We ran HSE on K$_2$Co(H$_2$P$_2$O$_7$)$_2$·2H$_2$O (P-1) and found that its largest unsigned sphere-projected magnetic moment among cobalt sites is 2.66 μ_B.
When alpha-ferrous sulfate (Cmcm) is calculated with HSE, the largest unsigned sphere-projected magnetic moment among iron sites is 3.46 μ_B. In the lab, it shows an ordered moment of 4.1 μB (CrVO4 type, for Fe).
We ran HSE on Ag$_5$Cu$_3$(PO$_4$)$_4$ (C2/c) and found that its largest unsigned sphere-projected magnetic moment among copper sites is 0.78 μ_B, its largest unsigned sphere-projected magnetic moment among silver sites is 0.36 μ_B and its largest unsigned sphere-projected magnetic moment among oxygen sites is 0.13 μ_B.
We ran HSE on Ba3ScGa2O8 (C2/m) and found that its largest unsigned sphere-projected magnetic moment among oxygen sites is 0.43 μ_B.
When NiFeF$_4$ (Pnc2) is calculated with HSE, the largest unsigned sphere-projected magnetic moment among iron sites is 3.47 μ_B and the largest unsigned sphere-projected magnetic moment among nickel sites is 1.76 μ_B.
We ran HSE on iron(III) selenate (P2$_1$/c) and found that its largest unsigned sphere-projected magnetic moment among iron sites is 4.08 μ_B.
When C4H4Br2CuN8O6 (P21/c) is calculated with HSE, the largest unsigned sphere-projected magnetic moment among copper sites is 0.75 μ_B.
We ran HSE on RbFeRu2O8 (C2/m) and found that its largest unsigned sphere-projected magnetic moment among iron sites is 3.92 μ_B, its largest unsigned sphere-projected magnetic moment among ruthenium sites is 0.73 μ_B and its largest unsigned sphere-projected magnetic moment among oxygen sites is 0.19 μ_B.
When SrAg$_5$F$_8$ (I-4m2) is calculated with HSE, the largest unsigned sphere-projected magnetic moment among silver sites is 0.55 μ_B.
When CaMg$_{30}$MnO$_{32}$ (P4/mmm) is calculated with HSE, the largest unsigned sphere-projected magnetic moment among manganese sites is 4.10 μ_B.
When RbRu(NH$_3$)$_6$(ClO$_4$)$_2$Cl$_2$ (R-3) is calculated with HSE, the largest unsigned sphere-projected magnetic moment among ruthenium sites is 0.72 μ_B.
We ran HSE on CdMoF$_6$ (R-3) and found that its largest unsigned sphere-projected magnetic moment among molybdenum sites is 1.12 μ_B.
When Au$_2$F$_5$ (P-1) is calculated with HSE, the largest unsigned sphere-projected magnetic moment among gold sites is 0.55 μ_B.
When Bi$_5$Os$_2$O$_{12}$ (C2/m) is calculated with HSE, the largest unsigned sphere-projected magnetic moment among osmium sites is 0.73 μ_B and the largest unsigned sphere-projected magnetic moment among oxygen sites is 0.10 μ_B.
When Ba$_3$InHf$_2$O$_9$ (P-3m1) is calculated with HSE, the largest unsigned sphere-projected magnetic moment among oxygen sites is 0.14 μ_B.
We ran HSE on Na2YMnO4 (C2/c) and found that its largest unsigned sphere-projected magnetic moment among manganese sites is 3.37 μ_B.